First-principles data

Crystal & Space group & Theory & Result \\
\hline
trigonal PtAg$_{2}$I$_{6}$ & P$\bar{3}$1m, no. 162 & r2SCAN+rVV10 & electron density of states mass 4.6 m_e; effective density of conduction states at 300 K 2.5e+20 per cm³; distance to the next conduction band 0.00 eV; hole mass 2.1 m_e; hole density of states mass 7.0 m_e; effective density of valence states at 300 K 4.7e+20 per cm³ \\
monoclinic C$_{7}$H$_{13}$BF$_{3}$N & P2$_{1}$/m, no. 11 & r2SCAN+rVV10 & electron density of states mass 0.86 m_e; effective density of conduction states at 300 K 2e+19 per cm³; distance to the next conduction band 0.54 eV; hole mass 8.6 m_e; hole density of states mass 13 m_e; effective density of valence states at 300 K 1.2e+21 per cm³ \\
LaAgMo2O8 & P-3m1 & r²SCAN & electron density of states mass 16 m_e; effective density of conduction states at 300 K 1.6e+21 per cm³; distance to the next conduction band 0.00 eV; hole density of states mass 49 m_e; effective density of valence states at 300 K 8.6e+21 per cm³; distance to the next valence band 0.00 eV \\
Ba2CrNbO6 & Fm-3m & r2SCAN+U & electron density of states mass 1.7 m_e; effective density of conduction states at 300 K 5.7e+19 per cm³; distance to the next conduction band of its spin 0.31 eV; hole mass 3.0 m_e; hole density of states mass 4.1 m_e; effective density of valence states at 300 K 2.1e+20 per cm³ \\
triclinic C$_{10}$H$_{10}$N$_{2}$O$_{4}$ & P$\bar{1}$, no. 2 & r2SCAN+rVV10 & electron density of states mass 4.8 m_e; effective density of conduction states at 300 K 2.6e+20 per cm³; distance to the next conduction band 0.24 eV; hole mass 13 m_e; hole density of states mass 9.3 m_e; effective density of valence states at 300 K 7.2e+20 per cm³ \\
monoclinic AlMnBaF$_{7}$ & C2/c, no. 15 & r2SCAN+U & electron density of states mass 0.38 m_e; effective density of conduction states at 300 K 5.9e+18 per cm³; distance to the next conduction band of its spin 0.24 eV; distance to the conduction bottom of the other spin 0.05 eV; hole density of states mass 15 m_e; effective density of valence states at 300 K 1.4e+21 per cm³ \\
rhombohedral Sr$_{2}$MgB$_{2}$O$_{6}$ & R$\bar{3}$m, no. 166 & r²SCAN & electron density of states mass 0.55 m_e; effective density of conduction states at 300 K 1e+19 per cm³; distance to the next conduction band 0.65 eV; hole mass 1.3 m_e; hole density of states mass 1.6 m_e; effective density of valence states at 300 K 5e+19 per cm³ \\
BaNdGaO4 & P212121 & r²SCAN & electron density of states mass 1.3 m_e; effective density of conduction states at 300 K 3.5e+19 per cm³; distance to the next conduction band 0.00 eV; hole mass 3.8 m_e; hole density of states mass 6.2 m_e; effective density of valence states at 300 K 3.9e+20 per cm³ \\